RbK2Mg2F7 (space group I4/mmm) by r²SCAN → absolute value of the nuclear quadrupole coupling constant of potassium 1.25 MHz, highest ν_NQR(K) 0.625 MHz, EFG tensor eigenvalue Vzz for Mg -0.115 ×10²¹ V/m², EFG asymmetry parameter η at the Mg site 0.00, absolute value of the nuclear quadrupole coupling constant of magnesium 0.552 MHz, highest ν_NQR(Mg) 0.166 MHz
(111)-oriented MgTiIrAl surface (space group F-43m, No. 216), terminated by half a plane of Mg over Al, from the bulk band edges by HSE06 → E_vac − E_VBM 3.59 eV
Sr2Ge2Se5 (space group P21/c, No. 14), H interstitial (H_{i}), in the growth regime where the defect forms most readily by r²SCAN+rVV10 with HSE06 band edges (remark: further charges may be stable) → formation energy (EF = Eg/2) 1.27 eV
CoNpF6 (space group R-3m, No. 166) by r²SCAN+U → average partial charge on cobalt by Bader partitioning 1.61 e, average partial charge on neptunium by Bader partitioning 2.84 e, average partial charge on fluorine by Bader partitioning -0.74 e
LaAgF4 (space group P4/mmm, No. 123), holes by r²SCAN with spin–orbit coupling (remark: The holes are so heavy that they may hop rather than move in bands, which the calculation assumes) → maximum PF/τ at 300 K 9.1 ×10¹⁰ W/(m K² s), maximum PF/τ at 600 K 8.8 ×10¹⁰ W/(m K² s), maximum PF/τ at 900 K 7.7 ×10¹⁰ W/(m K² s)
YInTe2 (space group P2/m, No. 10) by r²SCAN+rVV10 → energy above hull (E_hull) 51 meV per atom, atomisation energy per atom 4.11 eV atom⁻¹, density ρ 5.54 g/cm^3, formation energy per atom including spin-orbit coupling -1.102 eV atom⁻¹
Cr4GeS8 (space group F-43m, No. 216) by r²SCAN shifted to the HSE06 gap → α at 589 nm (direct transitions only) 14 per μm, ideal solar conversion efficiency of a 0.5 micron thick PV cell without phonon-assisted absorption 26.1 %
TiCuP2 (space group P4/nmm, No. 129) by r²SCAN → Ti 3d PDOS per atom integrated over occupied states 3.0, normalized first moment of the occupied Ti 3d projected density of states about EF -3.00 eV, Cu 3d PDOS per atom integrated over occupied states 9.7, normalized first moment of the occupied Cu 3d projected density of states about EF -4.08 eV, P 3p PDOS per atom integrated over occupied states 3.8, normalized first moment of the occupied P 3p projected density of states about EF -4.84 eV
SbF3 (antimony(III) fluoride) (space group Pnma, No. 62) by r²SCAN+rVV10 → effective mass of electrons along the crystallographic c axis 1.1 m₀, electron mass parallel to the b-axis 4.9 m₀, electron effective mass along a 12 m₀
Cs2Co2Cl7 (space group C2/m, No. 12) by r²SCAN+U+rVV10 → E_form -1.34 eV atom⁻¹
Al3BNP3 (space group Cm, No. 8) by GGA-PBEsol → E_form -0.42 eV atom⁻¹
AgPSe (space group Pnma, No. 62), electron carriers by r²SCAN with spin–orbit coupling (remark: The undoped crystal's own electrons and holes change the coefficient by 10 μV/K or more up to 10²⁰ per cm³ at 300 K, up to 10²¹ at 600 K and up to 10²¹ at 900 K, and the second set's often at heavier doping and lower temperature too. Those values hang on the overlap, and on giving electrons and holes the same relaxation time. r2SCAN can close a real gap) → Seebeck coefficient α for a doping density of 1e+18/cm³ at 900 K -38 uV/K, Seebeck coefficient α for a doping density of 1e+19/cm³ at 900 K -39 uV/K, Seebeck coefficient α for a doping density of 1e+20/cm³ at 900 K -48 uV/K, Seebeck coefficient α for a doping density of 1e+21/cm³ at 900 K -63 uV/K
Sc4NiRh (space group C2/c, No. 15) by r²SCAN → real part of the dielectric constant at a wavelength of 633 nm -1.2, dielectric loss factor ε″ at 633 nm wavelength 16
AgSbAs (space group P213, No. 198), under 1 GPa by TPSS → density of states N(E) averaged over approximately EF ± 0.4 eV 0.460 states/eV per atom
Ba2PdTiO6 (space group Fm-3m, No. 225), neutral O monovacancy (V_{O}) by r²SCAN+rVV10 → M_tot(with vacancy) − M_tot(pristine) 0.00 μB
(001)-oriented Cu2HgGeTe3S surface (space group Cm, No. 8), terminated by half a plane of Cu over 2 Te and, on the other side, terminated by half a plane of Cu over Te by r²SCAN+rVV10 → average surface energy 0.46 J/m², mean direction-averaged surface stress (tensile positive) 0.1 N/m